DFT results

With r²SCAN+rVV10 with HSE06 band edges, we obtain for Tm at the Sb position in rhombohedral SbAsTeSe2 [R3m, no. 160] (at the defect's most favorable μ limit) a formation energy for E_F in the middle of the band gap of 0.15 eV.
With r²SCAN with HSE06 band edges, we obtain for a Cu-on-As antisite in triclinic Ag2CuAsO4 [P1, no. 1] (at the defect's most favorable μ limit) (remark: further charges may be stable) a formation energy for E_F in the middle of the band gap of 3.48 eV.
Calculations on Ga at the Sb position in orthorhombic antimony triselenide (Wyckoff 4c, x = 0.36, y = 0.25, z = 0.96, in the chemical potential limit that most favors the defect) with r²SCAN+rVV10 with HSE06 band edges (remark: further charges may be stable) yield a formation energy for E_F in the middle of the band gap of 0.73 eV.
Calculations on interstitial Li in Mg3Sb2 [P-3m1] (in the growth that favours it most) with r²SCAN+rVV10 with HSE06 band edges yield a formation energy for E_F in the middle of the band gap of 0.52 eV.
Calculations on a P vacancy in hexagonal CaIn2P2 [P63/mmc, no. 194] (at the defect's most favorable μ limit) with r²SCAN with HSE06 band edges yield a formation energy for E_F in the middle of the band gap of 1.54 eV.
Calculations on Si at the Al position in trigonal Cu2GaAlO4 [P-3m1, no. 164] (at the defect's most favorable μ limit) with r²SCAN with HSE06 band edges yield a formation energy for E_F in the middle of the band gap of 1.96 eV.
Calculations on F at the Se position in clausthalite (lead(II) selenide) (at the defect's most favorable μ limit) with r²SCAN+rVV10 with HSE06 band edges (remark: further charges may be stable) yield a formation energy for E_F in the middle of the band gap of 0.65 eV.
Calculations on Ti on Ta's site in NaBa3TaO6 [R-3c] (in the growth that favours it most) with r²SCAN with HSE06 band edges yield a formation energy for E_F in the middle of the band gap of -0.39 eV.
With r²SCAN+rVV10 with HSE06 band edges, we obtain for Pm at the Pb position in beta-lead monoxide [Pbcm, no. 57] (at the defect's most favorable μ limit) a formation energy for E_F in the middle of the band gap of 0.86 eV.
With r²SCAN+rVV10 with HSE06 band edges, we obtain for Cl at the S position in rhombohedral titanium(IV) sulfide [R-3m, no. 166] (at the defect's most favorable μ limit) a formation energy for E_F in the middle of the band gap of 0.13 eV.
Calculations on an O vacancy in tetragonal Ba2HfO4 [I4/mmm, no. 139] (Wyckoff site 4e at 0, 0, 0.16, growth conditions giving the lowest defect formation energy) with r²SCAN with HSE06 band edges (remark: further charges may be stable) yield a formation energy for E_F in the middle of the band gap of -1.08 eV.
With r²SCAN+rVV10 with HSE06 band edges, we obtain for a Bi-on-Sb antisite in orthorhombic Sr2MgBiSb [Cmc21, no. 36] (at the defect's most favorable μ limit) a formation energy for E_F in the middle of the band gap of 0.08 eV.
With r²SCAN with HSE06 band edges, we obtain for interstitial O in monoclinic Na3Cd2AsO6 [C2/m, no. 12] (at the defect's most favorable μ limit) a formation energy for E_F in the middle of the band gap of 2.70 eV.
Calculations on O at the S position in monoclinic Se2S [C2, no. 5] (at the defect's most favorable μ limit) with r²SCAN+rVV10 with HSE06 band edges yield a formation energy for E_F in the middle of the band gap of 1.23 eV.
Calculations on Tb at the Ag position in orthorhombic AIS (at the defect's most favorable μ limit) with r²SCAN with HSE06 band edges (remark: further charges may be stable) yield a formation energy for E_F in the middle of the band gap of 1.11 eV.
Calculations on Fe at the Ga position in monoclinic Sr3Ga2P4 [C2/c, no. 15] (at the defect's most favorable μ limit) with r²SCAN with HSE06 band edges yield a formation energy for E_F in the middle of the band gap of 0.67 eV.